Computed values

Task: estimate the r²SCAN, harmonic result for BaLa$_{2}$SnTe$_{2}$ (space group No. 164).
Answer: ratio of the lowest phonon gap's upper edge to its lower (1 if there is no gap) by r2SCAN 1, zero-point energy by r2SCAN 16.9 meV per atom and vibrational entropy at 298 K by r2SCAN 280.8 J/(mol K)